DFT results

[r2SCAN] Ir₅WTi₄ in P4/mmm, #123 (remark: metallic, and in good metals electrons carry most of the heat): bulk over shear modulus = 2.59, longitudinal sound speed = 5.19 km/s, transverse sound speed = 2.62 km/s, mean sound speed = 2.94 km/s, Debye temperature = 356 K, minimum lattice thermal conductivity = 0.96 W/(m K)
[r²SCAN+rVV10] Ba₂PCl in R3̄m, #166: bulk over shear modulus = 1.73, longitudinal sound speed = 3.73 km/s, transverse sound speed = 2.13 km/s, mean sound speed = 2.37 km/s, Debye temperature = 216 K, minimum lattice thermal conductivity = 0.42 W/(m K)
[r2SCAN] Ga₂CuZr in P4/mmm, #123 (remark: metallic, and in good metals electrons carry most of the heat): bulk over shear modulus = 1.70, longitudinal sound speed = 5.34 km/s, transverse sound speed = 3.07 km/s, mean sound speed = 3.41 km/s, Debye temperature = 402 K, minimum lattice thermal conductivity = 1.0 W/(m K)
[r2SCAN] Nd₄Na₅Si₄O₁₆F in I4̄, #82: bulk over shear modulus = 2.38, longitudinal sound speed = 5.86 km/s, transverse sound speed = 3.04 km/s, mean sound speed = 3.41 km/s, Debye temperature = 431 K, minimum lattice thermal conductivity = 1.2 W/(m K)
[r2SCAN] Ga₁₂FeDy₄ in Im3̄m, #229 (remark: metallic, and in good metals electrons carry most of the heat): bulk over shear modulus = 1.51, longitudinal sound speed = 4.39 km/s, transverse sound speed = 2.60 km/s, mean sound speed = 2.88 km/s, Debye temperature = 326 K, minimum lattice thermal conductivity = 0.77 W/(m K)
[r2SCAN] PdMnP in P4/nmm, #129 (remark: metallic, and in good metals electrons carry most of the heat): bulk over shear modulus = 3.21, longitudinal sound speed = 5.24 km/s, transverse sound speed = 2.46 km/s, mean sound speed = 2.77 km/s, Debye temperature = 347 K, minimum lattice thermal conductivity = 1.0 W/(m K)
[r2SCAN] AlZr₂Ge in P2₁/m, #11 (remark: metallic, and in good metals electrons carry most of the heat): bulk over shear modulus = 1.65, longitudinal sound speed = 6.08 km/s, transverse sound speed = 3.52 km/s, mean sound speed = 3.91 km/s, Debye temperature = 434 K, minimum lattice thermal conductivity = 1.0 W/(m K)
[r2SCAN] Ti3NbC2P2 in P3m1 (remark: metallic, and in good metals electrons carry most of the heat): bulk over shear modulus = 1.47, longitudinal sound speed = 8.67 km/s, transverse sound speed = 5.18 km/s, mean sound speed = 5.73 km/s, Debye temperature = 729 K, minimum lattice thermal conductivity = 1.9 W/(m K)
[r2SCAN] Pt6Cu2B in Fm-3m (remark: metallic, and in good metals electrons carry most of the heat): bulk over shear modulus = 5.36, longitudinal sound speed = 4.07 km/s, transverse sound speed = 1.57 km/s, mean sound speed = 1.78 km/s, Debye temperature = 220 K, minimum lattice thermal conductivity = 0.69 W/(m K)
[r2SCAN] Co₂La₂O₃Se₂ in I4/mmm, #139: bulk over shear modulus = 2.00, longitudinal sound speed = 4.78 km/s, transverse sound speed = 2.62 km/s, mean sound speed = 2.92 km/s, Debye temperature = 338 K, minimum lattice thermal conductivity = 0.84 W/(m K)
[r2SCAN] Lu₂CaO₄ in Fd3̄m, #227: bulk over shear modulus = 2.51, longitudinal sound speed = 5.26 km/s, transverse sound speed = 2.68 km/s, mean sound speed = 3.00 km/s, Debye temperature = 363 K, minimum lattice thermal conductivity = 0.97 W/(m K)
[r2SCAN] MgNi3Al2 in P4/mmm (remark: metallic, and in good metals electrons carry most of the heat): bulk over shear modulus = 1.99, longitudinal sound speed = 6.31 km/s, transverse sound speed = 3.46 km/s, mean sound speed = 3.86 km/s, Debye temperature = 496 K, minimum lattice thermal conductivity = 1.4 W/(m K)
[r²SCAN+rVV10] Ti₂AgTe₄ in P1̄, #2: bulk over shear modulus = 2.13, longitudinal sound speed = 3.41 km/s, transverse sound speed = 1.83 km/s, mean sound speed = 2.05 km/s, Debye temperature = 206 K, minimum lattice thermal conductivity = 0.45 W/(m K)
[r2SCAN] Ni₅ScSb in P4/mmm, #123 (remark: metallic, and in good metals electrons carry most of the heat): bulk over shear modulus = 2.64, longitudinal sound speed = 5.34 km/s, transverse sound speed = 2.68 km/s, mean sound speed = 3.01 km/s, Debye temperature = 373 K, minimum lattice thermal conductivity = 1.0 W/(m K)
[r2SCAN] Ga₃PdMg₃Si₂ in P6̄2m, #189 (remark: metallic, and in good metals electrons carry most of the heat): bulk over shear modulus = 2.07, longitudinal sound speed = 5.39 km/s, transverse sound speed = 2.92 km/s, mean sound speed = 3.26 km/s, Debye temperature = 376 K, minimum lattice thermal conductivity = 0.94 W/(m K)
[r2SCAN] Ga₂Zr₅Sb in I4/mcm, #140 (remark: metallic, and in good metals electrons carry most of the heat): bulk over shear modulus = 1.83, longitudinal sound speed = 5.35 km/s, transverse sound speed = 3.01 km/s, mean sound speed = 3.35 km/s, Debye temperature = 362 K, minimum lattice thermal conductivity = 0.83 W/(m K)